compound  symmetry  case  functional  remark  result
ZnRh2V  #47  -  DFT (r2SCAN)  -  maximum sphere-projected spin moment 1.06 Bohr magnetons
FeMnCaC2  #119  -  DFT (r2SCAN)  -  number of electrons in occupied 3d states per Mn atom 5.8; occupied Mn 3d band center relative to the Fermi level -3.16 eV; number of electrons in occupied 3d states per Fe atom 6.8; occupied Fe 3d band center relative to the Fermi level -2.69 eV; number of electrons in occupied 2p states per C atom 3.5; occupied C 2p band center relative to the Fermi level -4.41 eV
PdSeO3  #11  electron transport  HSE06 + spin-orbit coupling  -  S (300 K, doping 1e+18 cm⁻³) -571 μV K⁻¹; S (300 K, doping 1e+19 cm⁻³) -374 μV K⁻¹; S (300 K, doping 1e+20 cm⁻³) -191 μV K⁻¹; S (300 K, doping 1e+21 cm⁻³) -88 μV K⁻¹
LiNaCs2Se2  #115  -  DFT-LDA  -  mean atomic volume 29 Å3/atom
Au3Sr3Ba  #63  -  DFT (r2SCAN)  -  Ba 5d partial density of states at the Fermi level per eV per Ba atom 1.19; Sr 4d partial density of states at the Fermi level per eV per Sr atom 0.57; Au 5d partial density of states at the Fermi level per eV per Au atom 0.023
I4/mmm In(101) on Pnma YScO3(001)  -  -  r²SCAN+rVV10 with HSE06 band edges  this method failed a lab check: a barrier's change between two metals on one substrate  n-SBH 2.93 eV; p-SBH 3.37 eV
Li2SnO6H6  #14  electron transport  HSE06 + spin-orbit coupling  -  S (900 K, doping 1e+18 cm⁻³) -546 μV K⁻¹; S (900 K, doping 1e+19 cm⁻³) -350 μV K⁻¹; S (900 K, doping 1e+20 cm⁻³) -167 μV K⁻¹
RuTiGe  #46  -  HSE06 + spin-orbit coupling  -  electrical conductivity per relaxation time σ/τ of the undoped material at room temperature 62 ×10¹⁸ per Ω m s; electrical conductivity per relaxation time σ/τ of the undoped material at 600 K 63 ×10¹⁸ per Ω m s; electrical conductivity per relaxation time σ/τ of the undoped material at 900 K 65 ×10¹⁸ per Ω m s